BaCuScTe3 in Cmcm, orthorhombic by r2SCAN+rVV10 → density 6.00 g/cm³, energy above competing phases -28 meV/atom, cohesive energy 4.38 eV/atom